First-principles data

## Ca2Te3O8 (C2/c, No. 15)
HSE06 hybrid DFT results
remark: without LO-TO splitting
highest Γ-point phonon frequency: 803 cm⁻¹

## fluorite-type nickel disilicide
DFT (PBEsol) results
smallest principal value of the phonon-limited resistivity tensor at 300 K: 11.00 μΩ cm
resistivity anisotropy ρ_max/ρ_min: 1.00
electrical resistivity of a square nanowire 8 nm wide at 300 K: 21.5 μΩ cm

## Tl4CrMoCl8 (P4mm)
r2SCAN+U+rVV10 results
net magnetization: 0.0 μ_B/atom

## TiNaCs2F6 (Fm-3m, No. 225)
r2SCAN meta-GGA results
B0: 42 GPa

## AgSr3 (Pm-3m, No. 221)
DFT (PBEsol) results
B0: 17 GPa

## SnAlCuS4 (P222, No. 16)
HSEsol results
net magnetization: 0.0 μ_B/atom

## VSb2O7H (P-1, No. 2)
r2SCAN+U results
modulus of rigidity: 54 GPa
Young's modulus: 144 GPa

## AlInO3 (R3m, No. 160), +2.4% (0001) biaxial strain, out-of-plane dimension fixed
PW91 results
strain energy Es: 15.76 meV per atom
average in-plane stress (tensile positive): 8.726 GPa

## GeBrCl (Pnma)
r2SCAN+rVV10 results
ρ_calc: 3.84 g/cm3
energy above the convex hull of competing phases: 34 meV per atom
cohesive energy: 3.01 eV atom⁻¹

## Ba2ZrSnO6 (P4/mmm)
SevenNet-l3i5 (machine-learned potential) results
elastic constant C44: 83.93 GPa
Voigt-Reuss-Hill Poisson ratio ν_VRH: 0.245
polycrystalline longitudinal sound velocity: 6.424 km s⁻¹
shear sound speed (polycrystalline): 3.732 km s⁻¹
Debye temperature ΘD from the average sound velocity: 499.4 K

## LuKCs2F6 (Fm-3m, No. 225)
DFT (PBE) results
net magnetization: 0.0 μ_B/atom

## Au4Pd3Tb (R-3m, No. 166)
r2SCAN meta-GGA results
ρ_calc: 15.13 g/cm3
energy above the convex hull of competing phases: 78 meV per atom
Fermi-level density of states: 0.27 per eV per atom